Q: What does r2SCAN give for TiNbPd [P4/nmm, No. 129]?
A: The unit cell volume (Z = 2) is 98.52 Å³ and the volume per atom is 16.42 Å³.

Task: estimate the MACE-MPA-0 (machine-learned potential) result for TaSbSe5 [P2/m].
Answer: volume of the conventional unit cell (Z = 2) 424.7 Å³

Task: estimate the PET-OMat-S (machine-learned potential) result for CdInAlO4 [Imma, No. 74].
Answer: volume of the unit cell (Z = 4) 351.7 Å³

Q: What does EAM (force field) give for NiCu7 [Cmmm, No. 65]?
A: The volume of the conventional unit cell (Z = 2) is 187.5 Å³ and the volume per atom is 11.72 Å³.

Task: estimate the r2SCAN result for Sc8ZrN6 [R-3].
Answer: cell volume (hexagonal axes) 639.9 Å³ and number of atoms in the cell 45

Q: What does HSE06 give for NaIrSeS [Cm, No. 8]?
A: The unit cell volume is 152.9 Å³ and the number of atoms in the cell is 8.

Q: What does PBEsol give for RbMgP [P4/nmm]?
A: The unit cell volume is 156.7 Å³ and the number of atoms in the cell is 6.

Task: estimate the r2SCAN result for NaRuP [P4/nmm, No. 129].
Answer: cell volume V 105.7 Å³, number of atoms in the cell 6 and volume per atom 17.62 Å³